Simulation summary

Crystal	Space group	Method	Volume of the unit cell [Å³]	Number of formula units Z	Volume per atom [Å³]
tetragonal GeO2	I41/amd, no. 141	r²SCAN	124.6	4	10.38